Calculated properties

| formula | space group | system | method | remark | CBM depth below vacuum [eV] |
|---|---|---|---|---|---|
| C$_{14}$H$_{16}$N$_{2}$O$_{8}$Zn | P$\bar{1}$, #2 | (110)-oriented surface, top layer 2 H (out of 3 H), then H, from the bulk band edges | r²SCAN+rVV10 | - | 3.85 |
| AlInS$_{5}$Sr$_{2}$ | Cmc2$_{1}$, #36 | (010)-oriented surface, top layer InS, then S, from the bulk band edges | DFT-HSE06 | - | 3.60 |
| C$_{6}$H$_{12}$Cl$_{2}$GeSe$_{2}$ | Cmc2$_{1}$, #36 | (010)-oriented surface, top layer H, then GeCSe$_{2}$, from the bulk band edges | DFT-HSE06 | - | 1.62 |
| β-O$_{2}$Te | - | (001)-oriented surface, top layer O, then Te, from the bulk band edges | r²SCAN+rVV10 | - | 3.43 |
| ordered Hf$_{0.8}$Zr$_{0.2}$Se$_{2}$ | - | isolated sheet, strained +1.5% along both in-plane axes | DFT (LDA) | - | 5.23 |
| AsHSr | P2$_{1}$/m, #11 | (110)-oriented surface, 12.6 Å thick film | HISS | - | 2.43 |
| O$_{8}$PbZr$_{3}$ | I$\bar{4}$2m, #121 | (001)-oriented surface, top layer 2 O, then 2 Zr, from the bulk band edges | DFT-HSE06 | - | 5.15 |
| Al2(SO4)(OH)3Cl·6H2O | C2/c | (010) surface, ending in 2 H over 2 O, from the bulk band edges | DFT-HSE06 | - | 0.89 |
| CsReO4 | Pnma | (001) surface, ending in O over O and Re, from the bulk band edges | DFT-HSE06 | - | 2.83 |
| CoS$_{4}$Zr$_{2}$ | Cm, #8 | (010)-oriented surface, 5.4 Å thick film | DFT-r2SCAN | doubtful | 4.46 |
| Cu$_{2}$GeHgS$_{3}$Se | Cm, #8 | (110)-oriented surface, top layer a half-occupied layer of Hg, then Se, from the bulk band edges | DFT-HSE06 | - | 4.33 |
| Bi$_{2}$O$_{10}$Se$_{3}$ | C2/c, #15 | (310)-oriented surface, top layer Bi, then BiO$_{3}$, from the bulk band edges | DFT-r2SCAN | - | 2.70 |
| half-Heusler AsCdLi | - | (100)-oriented surface, top layer a half-occupied layer of LiCd, then As, from the bulk band edges | DFT-HSE06 | - | 2.98 |
| 9R-BaO$_{3}$Ru | R$\bar{3}$m, #166 | (10$\bar{1}$1)-oriented surface, top layer Ba, then O, from the bulk band edges | DFT-r2SCAN | - | 3.17 |
| Sr5(PO4)3Cl | P63/m | (10-10) surface, ending in half a plane of Sr over 2 O, from the bulk band edges | DFT-HSE06 | - | -0.90 |
| BaMn$_{3}$O$_{12}$P$_{3}$ | Imma, #74 | (110)-oriented surface, top layer a half-occupied layer of Mn, then O, from the bulk band edges | DFT-r2SCAN | - | 4.95 |